DFT results

* cubic TiAuAl intermetallic (F-43m): DFT-PBEsol unit cell volume (Z = 4) 219.8 Å³
* orthorhombic tantalum niobium carbide (TaNb2C3) (Amm2): PET-OMat-S (machine-learned potential) volume of the unit cell (Z = 2) 140.4 Å³, volume per atom 11.70 Å³
* orthorhombic lanthanum thorium antimonide (LaTh3Sb4) (Cmmm): r2SCAN+rVV10 unit cell volume (Z = 2) 522.7 Å³
* tetragonal Fe5Pt4 intermetallic (I4/mmm): DFT-PBEsol volume of the conventional unit cell 237.2 Å³, number of formula units Z 2
* Hf3ZrC4 (P4/mmm): DFT-PBEsol volume of the unit cell 98.78 Å³, number of atoms in the cell 8
* Ga3AlPAs3 (Pmm2): DFT-PBEsol unit-cell volume 176.4 Å³, number of atoms in the cell 8
* cubic niobium iron cobalt silicide (NbFeCoSi) (F-43m): BEEF-vdW unit cell volume 202.6 Å³, number of formula units Z 4
* tetragonal V11Ga2Al3 intermetallic (P-4m2): DFT-PBE unit-cell volume 222.7 Å³, number of atoms in the cell 16, volume per atom 13.92 Å³